trigonal Ga₂AlAsSb₂ (space group P3m1) was studied in HSE06, where its cell volume equals 162.5 Å³, its number of formula units Z equals 1 and its volume per atom equals 27.09 Å³.
IrCo3Pt (space group R3m) was studied in PBEsol, where its unit cell volume (hexagonal axes, Z = 3) equals 186.0 Å³.
Within PW91, hexagonal niobium(III) nitride (NbN) (space group P6₃mc) is found to have a unit cell volume of 53.99 Å³ and a number of formula units Z of 2.
tetragonal LaNi₄Zn₂ (space group I4/mmm) was studied in PBEsol, where its conventional cell volume (Z = 2) equals 193.8 Å³.
Within MACE-MPA-0 (machine-learned potential), trigonal Na₂LiCoH₆ (space group P3̄m1) is found to have a volume of the conventional unit cell (10 atoms) of 105.4 Å³.
Within r2SCAN, Ga3P2As (space group Cc) is found to have a unit cell volume (Z = 4) of 504.8 Å³ and a volume per atom of 21.03 Å³.
Within LDA, monoclinic Au₂Ga₂S₃Te (space group C2) is found to have a unit cell volume (16 atoms) of 354.9 Å³.
Within PBEsol, trigonal In₂AlSb₃ (space group P3̄m1) is found to have a volume of the unit cell (Z = 1) of 156.3 Å³.
CsCl-type ruthenium monoaluminide was studied in MACE-MPA-0 (machine-learned potential), where its unit cell volume equals 27.25 Å³ and its number of formula units Z equals 1.
triclinic Ni₂₀Pt₄Ge₂₂BAs (space group P1) was studied in r2SCAN, where its volume of the unit cell (Z = 1) equals 657.6 Å³ and its volume per atom equals 13.70 Å³.
Within MACE-MPA-0 (machine-learned potential), rhombohedral Pb₅SSe₂Te₂ (space group R3m) is found to have a unit cell volume (hexagonal axes) of 1897 Å³ and a number of formula units Z of 6.
Within LDA, cubic Cu₃Ti (space group Fm3̄m) is found to have a volume of the unit cell (Z = 4) of 192.1 Å³ and a volume per atom of 12.00 Å³.
anti-ThCr2Si2-type Er2BiO2 (space group I4/mmm) was studied in PBEsol, where its cell volume V equals 198.6 Å³, its number of formula units Z equals 2 and its volume per atom equals 19.86 Å³.
rhombohedral Li₇SbO₆ (space group R3) was studied in PET-OMat-S (machine-learned potential), where its volume of the unit cell (hexagonal axes, 42 atoms) equals 399.3 Å³.
Within GFN1-xTB (tight binding), tetragonal RuCo₄Si₁₀ (space group I4/mmm) is found to have a unit-cell volume of 426.7 Å³ and a number of atoms in the cell of 30.
Within r2SCAN+rVV10, orthorhombic Zn₂SiO₃Se (space group Pbcm) is found to have a unit-cell volume (28 atoms) of 426.4 Å³.
Within r2SCAN+rVV10, hexagonal Zr₃O (space group P6₃22) is found to have a unit cell volume of 142.6 Å³ and a number of formula units Z of 2.
monoclinic La₂Ag₂O₅ (space group C2/m) was studied in r2SCAN+D3(BJ), where its unit-cell volume equals 269.8 Å³ and its number of formula units Z equals 2.
Within HSE06, tetragonal strontium acetylide is found to have a conventional cell volume of 114.7 Å³, a number of formula units Z of 2 and a volume per atom of 19.11 Å³.
Within PBEsol, rhombohedral MnCo₄In₃ (space group R3̄m) is found to have a unit cell volume (hexagonal axes) of 329.3 Å³ and a number of atoms in the cell of 24.
Within optB86b-vdW, MoPt7 (space group P-6m2) is found to have a conventional cell volume of 123.1 Å³ and a number of atoms in the cell of 8.
YScCO (space group P63mc) was studied in WC, where its unit cell volume (8 atoms) equals 120.8 Å³.
Within r2SCAN, trigonal Ge₂Sn (space group P3m1) is found to have a unit-cell volume of 161.0 Å³ and a number of atoms in the cell of 6.
Within LDA, cubic Sn₂ZrTiO₆ (space group Fm3̄m) is found to have a unit cell volume of 504.7 Å³ and a number of atoms in the cell of 40.